Simulation summary

## monoclinic CoHf2Ni6 in C2/m, (001) facet, 17.8 Å film
r²SCAN results
theoretical bandgap: 0.00 eV

## trigonal As2LaO8Sc in P-3m1
HSE results
theoretical min. direct gap: 5.70 eV
theoretical electronic band gap Eg with SOC included: 5.66 eV